## Er2Co3Ga9 (Cmcm)
r²SCAN results
mean Bader basin volume (Er): 15.2 Å³
mean Bader basin volume (Co): 14.1 Å³
mean Bader basin volume (Ga): 15.5 Å³

## cubic Ba2MgRuO6 (Fm-3m)
r²SCAN results
remark: metallic, and in good metals electrons carry most of the heat
bulk over shear modulus: 1.74
longitudinal sound speed: 6.14 km/s
transverse sound speed: 3.50 km/s
mean sound speed: 3.89 km/s
Debye temperature: 492 K
minimum lattice thermal conductivity: 1.3 W/(m K)

## orthorhombic Ca4AgInN2 (Amm2)
r²SCAN results
field gradient Vzz (Ag): -12.1 ×10²¹ V/m²
field gradient's asymmetry (Ag): 0.39
field gradient Vzz (In): 11.6 ×10²¹ V/m²
field gradient's asymmetry (In): 0.16
quadrupole coupling size (In): 217 MHz
highest NQR line (In): 36.1 MHz

## BaRh4Sn6 (I-42m)
r²SCAN results
colour CIELAB (L*): 78
colour CIELAB (a*): -2
colour CIELAB (b*): 1
colour CIELAB (C*): 2

## tetragonal NbAgGa2 (P4/mmm)
GGA-PBEsol results
volume: 15.9 Å³ per atom

## rhombohedral CaCu3Se3 (R-3)
r2SCAN+rVV10 results
energy of formation: -0.74 eV per atom

## hexagonal MnRhZn6 (P-6m2)
r²SCAN results
nearest neighbours (Mn–Zn): 2.66 Å
nearest neighbours (Rh–Zn): 2.67 Å
nearest neighbours (Zn–Zn): 2.67 Å

## tetragonal ordered Mg0.5Zn0.5Se (I-42d)
r2SCAN+rVV10 results
energy above hull: 25 meV/atom
cohesive energy: 3.35 eV/atom
density: 4.25 g/cm³